Calculations on GaAsHI [P3m1, No. 156] with r²SCAN with independent particles and HSE06's gap yield a difference in optical absorption threshold between polarizations of 1.97 eV, an ε∞ (IPA) of 6.34, a photovoltaic efficiency limit for an absorber thickness of 500 nm of 28.4 % and an α(589 nm) of 2.09 per μm.

With r²SCAN+U with independent particles and HSE06's gap, we obtain for Nb2V4O9 [P-3c1, No. 165] (gap: HSE06, wavelength: 589, thickness: 30) a difference in optical absorption threshold between polarizations of 0.08 eV, an α(589 nm) of 48.02 per μm, a photovoltaic efficiency limit for an absorber thickness of 30 nm of 22.3 % and an ε∞ (IPA) of 9.69.